First-principles data

DFT-LDA predicts that FeRh4Si2 (R-3m) has a magnetization M of 0.5 μ_B/atom.